First-principles data

- AgCrSe2 (R-3m): r²SCAN energy above hull 33 meV/atom, cohesive energy 3.40 eV/atom, density 6.63 g/cm³
- C9H5N (P-1): r2SCAN+rVV10 energy above hull 469 meV/atom, cohesive energy 5.40 eV/atom, density 1.31 g/cm³
- Ba6Lu2Mo3O18 (R-3m): r²SCAN energy above hull 0.0 meV/atom, cohesive energy 6.09 eV/atom, density 6.92 g/cm³
- O14P4Sn3 (P21/c): r²SCAN energy above hull 34 meV/atom, cohesive energy 5.12 eV/atom, density 3.85 g/cm³, formation energy with spin-orbit coupling -2.107 eV/atom
- garnet Li3Nd3O12W2: r²SCAN (remark: 4f levels left out) energy above hull 0.0 meV/atom, density 6.91 g/cm³, formation energy with spin-orbit coupling -2.941 eV/atom
- Rb3TlAu6Se5 (P31m): r2SCAN+rVV10 energy above hull 32 meV/atom, cohesive energy 3.29 eV/atom, density 7.46 g/cm³, formation energy with spin-orbit coupling -0.516 eV/atom
- Nb2NiOsSn2 (I-42d): r²SCAN energy above hull 0.0 meV/atom, cohesive energy 5.66 eV/atom, density 9.82 g/cm³, formation energy with spin-orbit coupling -0.298 eV/atom
- Na3RhF7 (Cm): r²SCAN energy above hull 56 meV/atom, cohesive energy 3.77 eV/atom, density 3.42 g/cm³
- Cl4GeKLi (P21/m): r2SCAN+rVV10 energy above hull 65 meV/atom, cohesive energy 3.34 eV/atom, density 2.47 g/cm³
- C30H18N4O6 (P1): r2SCAN+rVV10 energy above hull 361 meV/atom, cohesive energy 5.38 eV/atom, density 1.52 g/cm³
- F4OTeTl2 (Cmcm): r2SCAN+rVV10 energy above hull 12 meV/atom, cohesive energy 3.60 eV/atom, density 7.16 g/cm³, formation energy with spin-orbit coupling -1.841 eV/atom
- C7H5CdN3S2 (P21/c): r2SCAN+rVV10 energy above hull 251 meV/atom, cohesive energy 4.85 eV/atom, density 2.18 g/cm³
- Ga2NiS4 (C2): r²SCAN energy above hull 52 meV/atom, cohesive energy 3.86 eV/atom, density 3.76 g/cm³
- Cu3O4P (P-3m1): r²SCAN energy above hull 98 meV/atom, cohesive energy 4.56 eV/atom, density 5.22 g/cm³
- I6RbTlV (P312): r2SCAN+U+rVV10 energy above hull 74 meV/atom, density 4.72 g/cm³, formation energy with spin-orbit coupling -0.733 eV/atom
- CH7F5N6O2S (P-1): r2SCAN+rVV10 energy above hull 402 meV/atom, cohesive energy 3.65 eV/atom, density 2.14 g/cm³
- Br8KTi2 (P-1): r2SCAN+U+rVV10 energy above hull 96 meV/atom, density 3.37 g/cm³
- CdCl6FeLi2 (P1): r2SCAN+U energy above hull 28 meV/atom, density 3.17 g/cm³
- Ge3AsP2 (C2/m): r2SCAN+rVV10 energy above hull 4 meV/atom, cohesive energy 3.75 eV/atom, density 4.42 g/cm³
- NaSr3SbO6 (R-3c): r²SCAN energy above hull 0.0 meV/atom, cohesive energy 4.95 eV/atom, density 5.23 g/cm³, formation energy with spin-orbit coupling -2.582 eV/atom
- AlCl4HgI (C2/m): r2SCAN+rVV10 energy above hull 64 meV/atom, cohesive energy 2.85 eV/atom, density 3.27 g/cm³, formation energy with spin-orbit coupling -1.245 eV/atom
- Ba2FeO4 (P21/c): r2SCAN+U energy above hull 34 meV/atom, density 5.51 g/cm³
- FeLi2O2 (C2/m): r2SCAN+U energy above hull 66 meV/atom, density 3.78 g/cm³
- Zn(NO3)2·2H2O (P21/c): r2SCAN+rVV10 energy above hull 0.0 meV/atom, cohesive energy 3.73 eV/atom, density 2.70 g/cm³